DFT results

formula, case, method, initial-state contribution to the core-level shift [eV]
orthorhombic PdS2, "palladium 3d core state, reference: palladium, in space group 225", r²SCAN, 1.25